First-principles data

Crystal  Symmetry  Theory  Result
Mg5Au4Sn  P4/mmm, tetragonal  r2SCAN meta-GGA  energy above the hull (EAH) 37 meV per atom; crystal binding energy relative to isolated atoms 3.06 eV per atom; density of states at the Fermi energy 0.28 per eV per atom; γ_band 6.5 mJ/(mol K²); density ρ 9.12 g/cm3; formation energy per atom including spin-orbit coupling -0.511 eV per atom
La4RhZn  F-43m, cubic  r2SCAN meta-GGA  energy above the hull (EAH) 19 meV per atom; crystal binding energy relative to isolated atoms 4.19 eV per atom; density of states at the Fermi energy 0.76 per eV per atom; γ_band 10.74 mJ/(mol K²); density ρ 6.89 g/cm3
ScFe2Ga  Pmma, orthorhombic  r2SCAN meta-GGA  energy above the hull (EAH) 70 meV per atom; crystal binding energy relative to isolated atoms 4.32 eV per atom; density of states at the Fermi energy 0.57 per eV per atom; γ_band 5.36 mJ/(mol K²); density ρ 6.08 g/cm3
MgFe2Pd8  C2/m, monoclinic  r2SCAN meta-GGA  energy above the hull (EAH) 10 meV per atom; crystal binding energy relative to isolated atoms 4.25 eV per atom; density of states at the Fermi energy 0.53 per eV per atom; γ_band 13.8 mJ/(mol K²); density ρ 10.15 g/cm3
CaY2Ag2  P4/mbm, tetragonal  r2SCAN meta-GGA  energy above the hull (EAH) 55 meV per atom; crystal binding energy relative to isolated atoms 3.42 eV per atom; density of states at the Fermi energy 1.07 per eV per atom; γ_band 12.60 mJ/(mol K²); density ρ 5.34 g/cm3
HfTi2  P-62m  r2SCAN meta-GGA  energy above the hull (EAH) 62 meV per atom; crystal binding energy relative to isolated atoms 5.20 eV per atom; density of states at the Fermi energy 0.77 per eV per atom; γ_band 5.43 mJ/(mol K²); density ρ 7.97 g/cm3; formation energy per atom including spin-orbit coupling 0.041 eV per atom
ScCrPt6  P4/mmm, tetragonal  r2SCAN meta-GGA  energy above the hull (EAH) 17 meV per atom; crystal binding energy relative to isolated atoms 5.91 eV per atom; density of states at the Fermi energy 1.06 per eV per atom; γ_band 20.08 mJ/(mol K²); density ρ 17.17 g/cm3; formation energy per atom including spin-orbit coupling -0.686 eV per atom
MnPd2Au5  Pbam, orthorhombic  r2SCAN meta-GGA  energy above the hull (EAH) 0.0 meV per atom; crystal binding energy relative to isolated atoms 3.80 eV per atom; density of states at the Fermi energy 0.26 per eV per atom; γ_band 4.88 mJ/(mol K²); density ρ 15.71 g/cm3; formation energy per atom including spin-orbit coupling -0.239 eV per atom
Co2Pd2Pt5  P-1, triclinic  r2SCAN meta-GGA  energy above the hull (EAH) 55 meV per atom; crystal binding energy relative to isolated atoms 5.19 eV per atom; density of states at the Fermi energy 0.83 per eV per atom; γ_band 17.55 mJ/(mol K²); density ρ 16.64 g/cm3; formation energy per atom including spin-orbit coupling -0.061 eV per atom
Sc4MgC2Sb  P-6m2, hexagonal  r2SCAN meta-GGA  energy above the hull (EAH) 63 meV per atom; crystal binding energy relative to isolated atoms 5.10 eV per atom; density of states at the Fermi energy 0.32 per eV per atom; γ_band 6.08 mJ/(mol K²); density ρ 3.87 g/cm3; formation energy per atom including spin-orbit coupling -0.652 eV per atom
SrRh2Zn5  Immm  r2SCAN meta-GGA  energy above the hull (EAH) 73 meV per atom; crystal binding energy relative to isolated atoms 2.83 eV per atom; density of states at the Fermi energy 0.36 per eV per atom; γ_band 6.80 mJ/(mol K²); density ρ 6.91 g/cm3
FePt6Au  P4/mmm, tetragonal  r2SCAN meta-GGA  energy above the hull (EAH) 32 meV per atom; crystal binding energy relative to isolated atoms 5.42 eV per atom; density of states at the Fermi energy 0.80 per eV per atom; γ_band 15.12 mJ/(mol K²); density ρ 19.4 g/cm3; formation energy per atom including spin-orbit coupling -0.130 eV per atom
MoPd12Al3  P4/mmm, tetragonal  r2SCAN meta-GGA  energy above the hull (EAH) 34 meV per atom; crystal binding energy relative to isolated atoms 4.58 eV per atom; density of states at the Fermi energy 0.55 per eV per atom; γ_band 20.6 mJ/(mol K²); density ρ 10.33 g/cm3
Cu3Au-type Pd3Sn  -  r2SCAN meta-GGA  energy above the hull (EAH) 0.0 meV per atom; crystal binding energy relative to isolated atoms 4.39 eV per atom; density of states at the Fermi energy 0.21 per eV per atom; γ_band 1.96 mJ/(mol K²); density ρ 11.35 g/cm3; formation energy per atom including spin-orbit coupling -0.495 eV per atom
Zr3AuAl3Si2  P-62m  r2SCAN meta-GGA  energy above the hull (EAH) 96 meV per atom; crystal binding energy relative to isolated atoms 5.18 eV per atom; density of states at the Fermi energy 0.58 per eV per atom; γ_band 12.33 mJ/(mol K²); density ρ 6.46 g/cm3; formation energy per atom including spin-orbit coupling -0.682 eV per atom
Ga2Ti7O6  C2/m, monoclinic  r2SCAN meta-GGA  energy above the hull (EAH) 0.0 meV per atom; crystal binding energy relative to isolated atoms 6.05 eV per atom; density of states at the Fermi energy 0.33 per eV per atom; γ_band 11.7 mJ/(mol K²); density ρ 5.34 g/cm3